First-principles data

HSE predicts that the (001) surface of Ba2SrIn2O6 (I4/mmm) (ending in O over Ba, from the bulk band edges) has a conduction band minimum below the vacuum level of 2.51 eV.